LiYbAlF6 [P-31c] was studied in DFT-HSE06, where its calculated band gap with spin-orbit coupling equals 2.29 eV and its calculated least direct gap with spin-orbit coupling equals 2.29 eV. KNp(AsO4)2 [C2/m] was studied in DFT-HSE06, where its calculated least direct gap equals 2.98 eV. Within HSE06 + spin-orbit coupling, electrons in Se6SnSr5 [#12] is found to have a Seebeck coefficient at 300 K (doping 1e+18 per cm³) of -491 μV/K, a Seebeck coefficient at 300 K (doping 1e+19 per cm³) of -295 μV/K, a Seebeck coefficient at 300 K (doping 1e+20 per cm³) of -121 μV/K and a Seebeck coefficient at 300 K (doping 1e+21 per cm³) of -26 μV/K. Al2CaGe2Sr2 [#71] was studied in DFT-r2SCAN, where its permittivity at 633 nm (ε1) equals 13 and its permittivity at 633 nm (ε2) equals 15. A C antisite on the N site in CHf2N4 [#164] was studied in r2SCAN, against HSE06's band edges, where its defect's donor level, below the conduction-band bottom equals 2.47 eV, its defect's acceptor level, above the valence-band top equals 1.07 eV, its defect's deepest level, from the nearer band edge equals 1.07 eV, its peak of the defect's emission equals 2.09 eV and its defect's classical barrier to capture equals 1.96 eV. Within PET-OMAD-S (machine-learned potential), Sr3Ag2Mg2P4 [P-3m1] (+2% biaxial strain in the (10-10) plane) is found to have a volume of 23.3 Å³ per atom. Within DFT-r2SCAN, N3RuSr3 [#176] is found to have a nearest neighbours (Ru–N) of 1.85 Å and a nearest neighbours (Sr–N) of 2.67 Å. Within DFT-r2SCAN, Na2PtSe2 [Cmc21] (remark: signs depend on the cell's orientation) is found to have a second-harmonic coefficient (d31) of 39.9 pm/V, a second-harmonic coefficient (d33) of 14.2 pm/V and a second-harmonic coefficient (d32) of -1.12 pm/V.